triclinic CuAsN2 (P1) by PET-MAD-S 1.6 (machine-learned potential) -> unit cell volume (Z = 4) 186.6 Å³